Fr2MgF4 (space group I4/mmm) | DFT (r2SCAN) | energy spacing of the two uppermost valence bands 0.00 eV
Ba0.5Sr0.5Sn0.25Ge0.75O3/Ba0.5Sr0.5Sn0.25Ti0.75O3 heterojunction, (001) orientation, at the in-plane lattice constant of Ba0.5Sr0.5Sn0.25Ge0.75O3 | a dielectric-dependent hybrid + spin-orbit coupling | hole barrier from the first layer into the second layer 0.0444 eV | calculated band gap of the first layer 2.25 eV | calculated band gap of the second layer 3.65 eV